Simulation summary

| compound | space group | functional | result |
|---|---|---|---|
| Cs₂ZnMgI₂Br₄ | I4/mmm | r²SCAN | unit cell volume 688.0 Å³; number of formula units Z 2 |
| manganese ruthenium phosphide MnRuP₂ | Pmc2₁ | PBE | unit cell volume (Z = 2) 99.48 Å³ |
| Sc-Hf-V compound ScHf₃V₈ | Cm | r²SCAN | unit cell volume (24 atoms) 408.7 Å³; volume per atom 17.03 Å³ |
| sodium neptunium oxide NaNpO₄ | Cmmm | r²SCAN | unit cell volume (12 atoms) 170.9 Å³ |
| CaPt3Al2 | P6/mmm | LDA | unit cell volume 102.6 Å³; number of formula units Z 1 |
| calcium aluminum titanium nitride CaAl₂TiN₄ | Pc | HSE06 | unit cell volume (Z = 2) 196.5 Å³; volume per atom 12.28 Å³ |
| strontium magnesium manganese antimonide Sr₂MgMn₃Sb₄ | C2 | r²SCAN | unit cell volume (80 atoms) 2307 Å³; volume per atom 28.84 Å³ |
| Sr4SnO6 | Cmce | r²SCAN | unit cell volume (Z = 4) 701.8 Å³; volume per atom 15.95 Å³ |